CsRb2PaO4 (C2/m) by DFT (r2SCAN) → Pa 5f orbital occupancy per atom 1.5, occupied Pa 5f band centre relative to the VBM -1.24 eV, O 2p orbital occupancy per atom 4.9, occupied O 2p band centre relative to the VBM -1.54 eV
NaEuP₃O₉ (P-1, no. 2) by DFT (r2SCAN) → Eu 5d orbital occupancy per atom 0.7, occupied Eu 5d band centre relative to the VBM -8.21 eV, Eu 4f orbital occupancy per atom 7.0, occupied Eu 4f band centre relative to the VBM -0.06 eV, P 3p orbital occupancy per atom 0.8, occupied P 3p band centre relative to the VBM -9.51 eV